{"formula": "Ta5Fe", "sg": "P4/mmm, tetragonal", "xc": "EAM (force field)", "cell volume V [Å³]": 99.89, "number of atoms in the cell": 6}
{"formula": "GaAlNSb", "sg": "Pmc21", "xc": "GGA-PBEsol", "conventional cell volume [Å³]": 145.6, "number of formula units Z": 2}
{"formula": "Ta2MnFe", "sg": "P4/mmm, tetragonal", "xc": "r²SCAN", "unit cell volume (Z = 1) [Å³]": 56.80, "volume per atom [Å³]": 14.20}
{"formula": "ScBi2SbS6", "sg": "P1, triclinic", "xc": "GGA-PBEsol", "unit cell volume (20 atoms) [Å³]": 507.0}
{"formula": "Lu2C3N6", "sg": "R-3c", "xc": "r2SCAN+SOC", "unit cell volume (hexagonal axes, 66 atoms) [Å³]": 1001, "volume per atom [Å³]": 15.16}
{"formula": "Fe4Pt", "sg": "R-3m", "xc": "r²SCAN", "unit cell volume (hexagonal axes) [Å³]": 191.1, "number of atoms in the cell": 15}
{"formula": "InHI2", "sg": "Immm, orthorhombic", "xc": "r²SCAN", "volume of the conventional unit cell [Å³]": 245.0, "number of formula units Z": 2}
{"formula": "Ca2Pd7Si4", "sg": "Pmn21, orthorhombic", "xc": "r²SCAN", "unit cell volume (Z = 2) [Å³]": 435.8, "volume per atom [Å³]": 16.76}
{"formula": "Sr3MnBi2O9", "sg": "P-3m1, trigonal", "xc": "r²SCAN", "volume of the conventional unit cell [Å³]": 211.3, "number of formula units Z": 1}
{"formula": "CdHgSTe", "sg": "R3m, rhombohedral", "xc": "GGA-PBEsol", "unit cell volume (hexagonal axes) [Å³]": 354.5, "number of formula units Z": 3}
{"formula": "Ca4AsSe2Cl", "sg": "I4/mmm, tetragonal", "xc": "r²SCAN", "volume of the unit cell (16 atoms) [Å³]": 418.5}
{"formula": "Tb2RhSi3", "sg": "P6/mmm, hexagonal", "xc": "r²SCAN", "unit-cell volume [Å³]": 230.5, "number of formula units Z": 2}
{"formula": "HgZnSe2", "sg": "R3m, rhombohedral", "xc": "PBEsol+D3(BJ)", "unit-cell volume (hexagonal axes) [Å³]": 296.0, "number of formula units Z": 3, "volume per atom [Å³]": 24.66}
{"formula": "La5Al12", "sg": "C2/m, monoclinic", "xc": "r²SCAN", "unit cell volume (Z = 4) [Å³]": 1704}
{"formula": "YAl2Ge2", "sg": "P-3m1, trigonal", "xc": "GGA-PBE", "cell volume V [Å³]": 105.3, "number of atoms in the cell": 5, "volume per atom [Å³]": 21.07}
{"formula": "GaAlAsP", "sg": "I212121, orthorhombic", "xc": "HSE", "unit cell volume (16 atoms) [Å³]": 346.4}